DFT results

## B2 Co1 Fe1 Ni2 [Fmm2]
PBE results
net magnetic moment: 3.15 μB/formula unit

## Cs2AuBr [Fm-3m]
PBE results
magnetic moment: 0.00 μB/formula unit